Pt4GeSi (C2/m) by PBE -> unit-cell volume 197.9 Å³, number of atoms in the cell 12
CuInTe2 (copper indium telluride) (Pmn21) by PBEsol -> unit-cell volume 237.3 Å³, number of atoms in the cell 8
Na2SrI4 (C2/m) by MS1 -> unit cell volume (Z = 2) 589.6 Å³
Cd2SeTe (P-4m2) by PBE+D4 -> cell volume 126.2 Å³, number of formula units Z 1, volume per atom 31.54 Å³
ZrSi2 (zirconium disilicide) (P6222) by HSE06 -> unit cell volume 148.0 Å³, number of atoms in the cell 9, volume per atom 16.44 Å³
YAlSb2O8 (P2/c) by HSE06 -> cell volume V (Z = 2) 267.8 Å³
CsAgMg2Te3 (P42/mmc) by r2SCAN+rVV10 -> unit cell volume 497.8 Å³, number of atoms in the cell 14
LuIrSi3 (I4mm) by r2SCAN -> conventional cell volume 166.5 Å³, number of formula units Z 2, volume per atom 16.65 Å³
AgLuS2 (R-3m) by vdW-DF -> volume of the conventional unit cell (hexagonal axes) 266.8 Å³, number of atoms in the cell 12, volume per atom 22.23 Å³
Ca4As7P (Cm) by r2SCAN -> unit cell volume (24 atoms) 545.8 Å³
CsCaAl5Ge3 (P4mm) by PBE -> cell volume 244.0 Å³, number of formula units Z 1
TaSiC2 (P63mc) by MACE-MPA-0 (machine-learned potential) -> cell volume (Z = 2) 99.79 Å³
LiMgPdSn-type CrFeCoGa by PBEsol (remark: doubtful) -> cell volume V 193.0 Å³, number of formula units Z 4
V3Mn2Ru (P4/mmm) by r2SCAN -> unit cell volume 80.22 Å³, number of atoms in the cell 6, volume per atom 13.37 Å³
CoIrPt4 (C2/m) by HISS (remark: doubtful) -> unit-cell volume (Z = 2) 175.8 Å³
GaPb2Sn2 (P2/c) by PET-OMat-S (machine-learned potential) -> cell volume V (Z = 2) 285.8 Å³, volume per atom 28.58 Å³
cubic Laves phase LaPt2 by r2SCAN0 -> volume of the conventional unit cell 472.1 Å³, number of formula units Z 8
KBaScH6 (P-6) by r2SCAN+rVV10 -> unit cell volume 120.1 Å³, number of atoms in the cell 9
Au3NbTe4 (Ima2) by r2SCAN -> unit-cell volume 906.9 Å³, number of formula units Z 4
ZrMoCN (R3m) by PET-MAD-S 1.6 (machine-learned potential) -> unit-cell volume (hexagonal axes) 135.9 Å³, number of formula units Z 3
Cs2SrClI3 (Immm) by BEEF-vdW -> volume of the conventional unit cell (14 atoms) 748.6 Å³
Zr4Sc2GaTe2 (Amm2) by r2SCAN -> unit cell volume 391.6 Å³, number of formula units Z 2
Co3Si2 (R-3m) by SevenNet-l3i5 (machine-learned potential) -> unit cell volume (hexagonal axes, 30 atoms) 366.7 Å³, volume per atom 12.22 Å³
WC-type MoN (P-6m2) by PBEsol -> conventional cell volume 19.83 Å³, number of formula units Z 1, volume per atom 9.916 Å³
Pd2InBi2 (I4/mmm) by r2SCAN -> cell volume V 222.3 Å³, number of formula units Z 2
AuLi2F3 (I4/mmm) by PBEsol (remark: doubtful: it relaxed to a cell whose proportions differ from the given one's by over 8%) -> unit-cell volume (Z = 2) 148.2 Å³
Ir5Co (P4/mmm) by HISS -> cell volume (6 atoms) 82.57 Å³
Y3PtAg2 (P4/mmm) by PBEsol -> volume of the conventional unit cell (6 atoms) 132.7 Å³
SnS2 (tin disulfide) (P21) by PBEsol -> cell volume V 340.2 Å³, number of atoms in the cell 12
W8Re (I4/mmm) by GFN1-xTB (tight binding) -> cell volume V (Z = 2) 305.9 Å³
HfZr2MoN4 (P3m1) by r2SCAN -> volume of the unit cell 91.17 Å³, number of atoms in the cell 8
Fe2Co3Ni3 (Pmc21) by EAM (force field) -> cell volume V 178.8 Å³, number of formula units Z 2